Calculated properties

[r2SCAN+rVV10] LaSbTe in Pnma, no. 62: electron effective mass = 0.53 mₑ